Simulation summary

Within r2SCAN + spin-orbit coupling, Sn3S4 (space group R-3m) (remark: The undoped crystal's own electrons and holes change the coefficient by 10 μV/K or more up to 10²¹ per cm³ at 300 K, up to 10²¹ at 600 K and up to 10²¹ at 900 K, and the second set's often at heavier doping and lower temperature too. Those values hang on the overlap, and on giving electrons and holes the same relaxation time. r2SCAN can close a real gap. HSE06 gives these bands no gap) is found to have a 300 K intrinsic carrier concentration of 8.9e+20 cm^-3, a 600 K intrinsic carrier concentration of 1e+21 cm^-3 and a 900 K intrinsic carrier concentration of 1.2e+21 cm^-3.
Within r2SCAN+rVV10, Cs3Ca2MgCl9 (space group P-3m1) is found to have a phonon cutoff frequency of 330 cm⁻¹, a highest LO phonon frequency at Γ of 330 cm⁻¹, a first moment of the normalized phonon density of states of 137 cm⁻¹, an equivalent Debye temperature for the first phonon frequency moment of 263 K, a max. phononic bandgap width of 0 cm⁻¹ and a zero-point vibrational energy of 25.5 meV per atom.
Within r2SCAN+rVV10, Rb2Ag2HfTe4 (space group C222) is found to have a distance to the convex hull of 0.0 meV per atom, a cohesive energy of 3.61 eV/atom, a theoretical density of 5.80 g/cc and a formation energy per atom including spin-orbit coupling of -0.860 eV/atom.
C10H8AgN3O2 (space group P2/c) was studied in r2SCAN + spin-orbit coupling (remark: The undoped crystal's own electrons and holes change the coefficient by 10 μV/K or more up to 10¹⁹ per cm³ at 900 K, and the second set's often at heavier doping and lower temperature too. Those values hang on the gap, and on giving electrons and holes the same relaxation time. r2SCAN usually makes a gap too narrow. HSE06 gives these bands a gap of 2.16 eV), where its intrinsic S(600 K) along the σ_max axis equals 750 μV/K, its intrinsic S(900 K) along the σ_max axis equals 570 μV/K, its intrinsic thermopower along the second most conductive direction at 600 K equals -823 μV/K, its intrinsic thermopower along the third most conductive direction at 600 K equals -943 μV/K and its intrinsic thermopower along the third most conductive direction at 900 K equals -710 μV/K.
Within DFT-HSE06, interstitial H (H_i) in Cd2P6O17 (space group P21/c) (remark: By its imaginary polar vibration the perfect crystal would distort at 0 K, and these numbers are for the undistorted form) is found to have a (+/-) CTL above the VBM of 4.11 eV and a (+/-) CTL below the CBM of 2.34 eV.
Within DFT-r2SCAN, Cd3SiAs2S2 (space group P-4m2) is found to have a theoretical density of 4.87 g/cc, an energy relative to competing phases of 62 meV per atom and a cohesive energy of 2.89 eV/atom.
K3SbS3 (potassium trithioantimonate(III)) (space group P213) was studied in an optimally tuned hybrid (PBE-based, with a spin-orbit correction), where its offset of the lowest direct gap above the band gap, calculated with the optimally tuned hybrid equals 0.09 eV.
Cs2PdIrO4 (space group Amm2) was studied in r2SCAN shifted to the HSE06 gap, where its refractive index n along [100] at λ = 589 nm equals 2.71, its b-axis refractive index at 589 nm equals 1.72 and its real part of the refractive index for E ∥ c at 589 nm equals 1.99.